First-principles data

OFR2 predicts that ScZn2 in P6/mmm has a volume of the unit cell of 50.20 Å³ and a number of formula units Z of 1.
DFT (PBE) predicts that Os2InZn4Ga in R-3m has a volume of the unit cell (hexagonal axes) of 366.9 Å³ and a number of formula units Z of 3.